Calculated properties

Task: estimate the BEEF-vdW result for cubic Ru2Ge (space group No. 225).
Answer: unit cell volume (Z = 4) 193.1 Å³

Task: estimate the SevenNet-l3i5 (machine-learned potential) result for Hf3TiNi4Ga2Bi2 (space group C2).
Answer: unit cell volume 446.6 Å³ and number of atoms in the cell 24

Task: estimate the GGA-PBEsol result for rhombohedral RbYS2 (space group No. 166).
Answer: unit cell volume (hexagonal axes, 12 atoms) 317.1 Å³

Q: What does r²SCAN give for orthorhombic Sr5IrPbGe (space group No. 69)?
A: The unit cell volume (64 atoms) is 2145 Å³ and the volume per atom is 33.51 Å³.

Q: What does MACE-MPA-0 (machine-learned potential) give for tetragonal Ni2ZnO4 (space group No. 88)?
A: The unit cell volume (Z = 4) is 286.0 Å³.

Task: estimate the PET-MAD-S 1.6 (machine-learned potential) result for cubic PdAl2 (space group No. 225).
Answer: unit cell volume 207.1 Å³ and number of formula units Z 4

Task: estimate the GGA-PBE result for In7Bi (space group P-6m2).
Answer: unit cell volume (8 atoms) 228.6 Å³

Task: estimate the GGA-PBEsol result for Zr3TaW8 (space group P3m1).
Answer: unit cell volume 214.7 Å³ and number of atoms in the cell 12

Q: What does rVV10 give for triclinic C18H10Cl2O2S2 (space group No. 2)?
A: The unit cell volume is 372.3 Å³ and the number of atoms in the cell is 34.

Q: What does PET-OMAD-S (machine-learned potential) give for cubic HfOsIrAl (space group No. 216)?
A: The unit cell volume is 243.6 Å³, the number of atoms in the cell is 16 and the volume per atom is 15.22 Å³.

Q: What does GGA-PBE give for orthorhombic RbCuS (space group No. 62)?
A: The unit cell volume (12 atoms) is 410.0 Å³.

Task: estimate the r²SCAN result for cubic PdIn2 (space group No. 225).
Answer: unit cell volume (Z = 4) 261.4 Å³

Task: estimate the r²SCAN result for NaCuHfSe3 (space group Cmcm).
Answer: unit cell volume 524.2 Å³, number of formula units Z 4 and volume per atom 21.84 Å³

Task: estimate the r²SCAN result for monoclinic MgNi2O4 (space group No. 10).
Answer: unit cell volume (7 atoms) 69.37 Å³

Q: What does MACE-MPA-0 (machine-learned potential) give for RbIrPO6 (space group P312)?
A: The unit cell volume is 139.2 Å³ and the number of formula units Z is 1.

Q: What does HSE give for monoclinic In2GaTe3 (space group No. 12)?
A: The unit cell volume is 896.2 Å³ and the number of formula units Z is 4.